{"formula": "Mg3GaBi2", "sg": "C2/m", "xc": "r²SCAN+rVV10", "computed band gap with SOC [eV]": 0.00}
{"formula": "Cm AlGa3N4(010) [wurtzite (11-20)] on I-42d AgAlS2(103)", "xc": "r²SCAN+rVV10", "ideal work of separation [J m-2]": 1.42, "shortest interfacial contact distance [Å]": 1.86, "interfacial dipole energy [eV]": -1.26}
{"formula": "TaSbO₅", "sg": "Cc, #9", "xc": "DFT (r2SCAN)", "ΔEf [eV per atom]": -2.27}
{"formula": "NiCu₅Zn₂", "sg": "Pbam, #55", "xc": "DFT (r2SCAN)", "ΔEf [eV per atom]": -0.09}
{"formula": "Cs₂SrPbCl₆", "sg": "Fm3̄m, #225", "xc": "r²SCAN+rVV10", "volume per atom [Å3/atom]": 35.8}
{"formula": "NiAu₅Zn₄", "sg": "P4/mmm, #123", "xc": "DFT (r2SCAN)", "Ni-3d N(EF) per eV per Ni atom": 1.07, "Au-5d N(EF) per eV per Au atom": 0.066, "Zn-3d N(EF) per eV per Zn atom": 0.005}
{"formula": "GdFeO3", "sg": "Pnma", "case": "at 600 K", "xc": "r²SCAN+U", "phonon frequency at which cumulative κ_lat reaches 50% of the total [cm^-1]": 62, "phonon frequency at which cumulative κ_lat reaches 90% of the total [cm^-1]": 258}
{"formula": "Mg₄MnSe₂Te₃", "sg": "Imm2, #44", "xc": "DFT (r2SCAN)", "remark": "not the ground state", "average electron effective mass [m₀]": 1.94}
{"formula": "ordered SrTe₀.₇₅Se₀.₂₅", "sg": "P2/c, #13", "xc": "r²SCAN+rVV10", "ΔE(VB1–VB2) [eV]": 0.00}
{"formula": "Mg₂Ga₅", "sg": "I4/mmm, #139", "xc": "r²SCAN, with independent particles", "extinction coefficient κ of the film at a wavelength of 193 nm": 2.17, "film n at 193 nm": 0.35}
{"formula": "TaMoAu", "sg": "Cmmm, #65", "xc": "vdW-DF-cx", "remark": "doubtful: the cell and its end members may not have kept one structure", "E_mix (ref. Ta₂Au and Mo₂Au, both Fmmm) [meV per atom]": -82.70}
{"formula": "La₃Ni₂Zn₉", "sg": "Immm, #71", "xc": "DFT (r2SCAN)", "Vzz(Ni) [×10²¹ V/m²]": 3.25, "asymmetry parameter of the electric field gradient at Ni": 0.97, "absolute value of eQV_zz/h at the nickel nucleus [MHz]": 12.7, "max. NQR freq. (Ni) [MHz]": 7.31}
{"formula": "PtCu3", "sg": "C2/m", "case": "neutral Cu vacancy (site 2 of 3), 32-atom cell", "xc": "DFT (r2SCAN)", "density of states within about 0.4 eV of the Fermi energy [states/eV per atom]": 0.327}
{"formula": "CoCu", "sg": "R3̄m, #166", "case": "at 10 GPa", "xc": "DFT (r2SCAN)", "net spin moment [μ_B/atom]": 0.87}
{"formula": "LaNi₂Cu", "sg": "R3m, #160", "xc": "DFT (r2SCAN)", "5d orbital population per La atom (occupied states)": 2.3, "barycentre of the filled part of the La 5d band referenced to the Fermi energy [eV]": -2.53, "4f orbital population per La atom (occupied states)": 0.2, "barycentre of the filled part of the La 4f band referenced to the Fermi energy [eV]": -1.98, "3d orbital population per Ni atom (occupied states)": 8.9, "barycentre of the filled part of the Ni 3d band referenced to the Fermi energy [eV]": -1.75}
{"formula": "C8H4N4O2Pb", "sg": "C2221", "case": "electrons", "xc": "HSE06 with spin–orbit coupling", "remark": "The electrons are so heavy that they may hop rather than move in bands, which the calculation assumes", "(PF/τ)_max (300 K) [×10¹⁰ W/(m K² s)]": 3.7, "(PF/τ)_max (600 K) [×10¹⁰ W/(m K² s)]": 3.3, "(PF/τ)_max (900 K) [×10¹⁰ W/(m K² s)]": 3.3}
{"formula": "SrMg₂O₃", "sg": "Immm, #71", "case": "(011) facet, top layer a half layer of Sr, then O, from the bulk band edges", "xc": "hybrid DFT (HSE06)", "CBM depth below vacuum [eV]": -0.64}
{"formula": "NiPtF₆", "sg": "R3̄, #148", "case": "-1.5% biaxial strain parallel to (101̄0)", "xc": "DFT (r2SCAN)", "remark": "without LO-TO splitting", "maximum zone-center phonon frequency (no LO-TO splitting) [cm^-1]": 592}
{"formula": "Cd3ZnS3Te", "sg": "Pm", "case": "+0.5% biaxial strain in the (010) plane", "xc": "DFT (PBEsol)", "lowest zone-center optical phonon frequency (negative if imaginary) [cm^-1]": 41.58}
{"formula": "Pb₃GeS₃Se", "sg": "Pmmm, #47", "case": "constrained to the SnPb₃S₃Se lattice", "xc": "DFT (PBEsol)", "lowest zone-center optical phonon frequency (negative if imaginary) [cm^-1]": -141.2}
{"formula": "CuAg₃", "sg": "P6̄m2, #187", "xc": "hybrid DFT (HSE06)", "lowest zone-center optical phonon frequency (negative if imaginary) [cm^-1]": 47.93}
{"formula": "Ba3Ti2PbO9", "sg": "Amm2", "case": "neutral Pb-on-Ba antisite (site 1 of 2), 30-atom cell", "xc": "DD-RSH-CAM", "computed maximum gap around the Fermi energy [eV]": 2.722, "computed E_gap (HOMO-LUMO) [eV]": 2.722}
{"formula": "CaV2O6", "sg": "C2/m", "case": "at 300 K", "xc": "DFT (r2SCAN)", "v_median of heat carriers along the axis of smallest κ [km/s]": 2.0, "median heat-carrier lifetime in the least thermally conductive direction [ps]": 2.2}
{"formula": "LaCr(PO₄)₂", "sg": "P3̄, #147", "xc": "r²SCAN with spin–orbit coupling", "magnetocrystalline anisotropy K [MJ/m³]": -0.057, "magnetic anisotropy ΔE [meV per magnetic atom]": -0.051, "net spin magnetization [T]": 0.24}